DFT results

- Sr2MnGe3(PO4)6 (P-1, triclinic): r2SCANh unit-cell volume (72 atoms) 861.8 Å³
- Au4InBi (P-6m2, hexagonal): PET-OMat-S (machine-learned potential) unit-cell volume 128.7 Å³, number of atoms in the cell 6
- GdCrO3 (Pnma): r2SCAN meta-GGA (remark: not the ground state) unit-cell volume (Z = 4) 224.1 Å³, volume per atom 11.21 Å³
- Sn2SeTe (C2/m, monoclinic): PET-MAD-S 1.6 (machine-learned potential) unit-cell volume 478.7 Å³, number of formula units Z 4
- WMo6 (C2/m): DFT (PBE) unit-cell volume (14 atoms) 222.0 Å³
- Mg4La4ZnCd3In4 (P-43m, cubic): HSE06 hybrid DFT (remark: doubtful: the cells may be in different spin or electronic states, so their differences needn't come from the stated change) unit-cell volume 415.4 Å³, number of atoms in the cell 16
- AgInAu2Sn2 (R3m, rhombohedral): r2SCAN meta-GGA unit-cell volume (hexagonal axes, Z = 3) 418.7 Å³, volume per atom 23.26 Å³
- InGa5P3As3 (P3m1, trigonal): r2SCAN meta-GGA unit-cell volume (12 atoms) 268.4 Å³
- Cd2ZnSe3 (P3m1, trigonal): PET-OMAD-S (machine-learned potential) unit-cell volume (Z = 1) 157.0 Å³, volume per atom 26.17 Å³
- Rb2CsIrCl6 (I4/m): r2SCAN meta-GGA unit-cell volume (20 atoms) 651.2 Å³
- Ag2GaBTe4 (I-4, tetragonal): r2SCAN meta-GGA unit-cell volume 439.4 Å³, number of formula units Z 2, volume per atom 27.46 Å³
- YCuZnSi2 (I-4m2): DFT (PBE) unit-cell volume (Z = 2) 165.4 Å³
- K3Ce3MgSe8 (R-3m): r2SCAN+rVV10 unit-cell volume (hexagonal axes, 45 atoms) 1389 Å³, volume per atom 30.87 Å³
- In2MnSnS4 (I-42m, tetragonal): r2SCAN+rVV10 unit-cell volume (Z = 2) 385.7 Å³
- AgCuInGaTe4 (I-4): r2SCAN+rVV10 unit-cell volume 479.4 Å³, number of atoms in the cell 16, volume per atom 29.96 Å³
- In2Al2N3P (Cmm2, orthorhombic): r2SCAN meta-GGA unit-cell volume (Z = 2) 239.3 Å³